GePbCSn (Pmm2) by PBE → unit cell volume (Z = 1) 97.66 Å³
SrPd2Ag3 (P6/mmm, No. 191) by r2SCAN → unit cell volume 121.2 Å³, number of atoms in the cell 6
RhCuTe4 (P2/m, No. 10) by WC → unit cell volume 144.3 Å³, number of formula units Z 1, volume per atom 24.06 Å³
MgPd5Ag2 (I4/mmm, No. 139) by HSE06 → unit cell volume 251.9 Å³, number of formula units Z 2
L12 TaRh3 by r2SCAN → unit cell volume 57.68 Å³, number of atoms in the cell 4
HfV2Al4 (I4/mmm, No. 139) by HSE06 → unit cell volume 216.6 Å³, number of formula units Z 2
BiSeI (P21/m) by r2SCAN+rVV10 → unit cell volume (12 atoms) 433.7 Å³, volume per atom 36.14 Å³
CuAgSiSSe2 (P21, No. 4) by PET-OMAD-S (machine-learned potential) → unit cell volume (12 atoms) 248.5 Å³
Pb8Sn2SeS5Te4 (Amm2, No. 38) by MACE-MPA-0 (machine-learned potential) → unit cell volume (40 atoms) 1222 Å³
SrSnTeO6 (P312, No. 149) by PET-OMAD-S (machine-learned potential) → unit cell volume (9 atoms) 133.8 Å³, volume per atom 14.86 Å³
beta′-TiNi2Al by PET-OMat-S (machine-learned potential) → unit cell volume (16 atoms) 204.0 Å³
MgCd2ZnTe4 (R3m, No. 160) by HSE03 → unit cell volume (hexagonal axes, 24 atoms) 802.9 Å³
MoWOsTe4 (P-1) by r2SCAN → unit cell volume (14 atoms) 364.6 Å³
gallium(III) oxide (Ga2O3) (R-3, No. 148) by PBEsol → unit cell volume (hexagonal axes, 30 atoms) 305.2 Å³, volume per atom 10.17 Å³
Ba2ZnSi2O7 (C2/c, No. 15) by LDA → unit cell volume 679.7 Å³, number of atoms in the cell 48
TaNbMo2Co12 (P-6m2, No. 187) by PET-OMat-S (machine-learned potential) → unit cell volume 187.9 Å³, number of formula units Z 1
MgCd2SSe2 (Immm, No. 71) by r2SCAN → unit cell volume (12 atoms) 256.2 Å³, volume per atom 21.35 Å³
Sc6AlN7 (Immm, No. 71) by MACE-MPA-0 (machine-learned potential) → unit cell volume 310.8 Å³, number of formula units Z 2, volume per atom 11.10 Å³
C4H10Br2CuN10 (P-1) by rVV10 → unit cell volume 292.6 Å³, number of formula units Z 1
thulium orthophosphate (TmPO4) (I41/amd, No. 141) by vdW-DF-cx → unit cell volume (Z = 4) 276.2 Å³
LaScPtNiZn4 (Amm2, No. 38) by r2SCAN → unit cell volume (Z = 2) 285.5 Å³
Heusler TiFe2Si by HSE06 → unit cell volume 177.7 Å³, number of formula units Z 4
HLuO2 (Pmn21, No. 31) by PBEsol → unit cell volume 85.24 Å³, number of formula units Z 2
SnSi3C2Ge2 (Fmm2, No. 42) by PBEsol → unit cell volume 521.6 Å³, number of formula units Z 4, volume per atom 16.30 Å³
MgBePb4S6 (Cm, No. 8) by PBEsol → unit cell volume 572.0 Å³, number of formula units Z 2, volume per atom 23.83 Å³
NiHg4 (Im-3m, No. 229) by PBEsol → unit cell volume (Z = 2) 217.9 Å³
FeB-type titanium monosilicide by PBE → unit cell volume (8 atoms) 119.8 Å³
Sc5Co4In (P4/mmm, No. 123) by HSE06 (remark: doubtful) → unit cell volume 177.5 Å³, number of formula units Z 1
TiSiC2 (P63mc, No. 186) by PBE → unit cell volume 94.86 Å³, number of formula units Z 2
Ba2Ca3Ag2 (C2/m, No. 12) by PBEsol → unit cell volume 506.7 Å³, number of formula units Z 2
KLaTi2O6 (C2/m) by PBEsol → unit cell volume (20 atoms) 332.6 Å³
TiPtAg (P4/nmm, No. 129) by vdW-DF2 → unit cell volume 109.2 Å³, number of formula units Z 2, volume per atom 18.21 Å³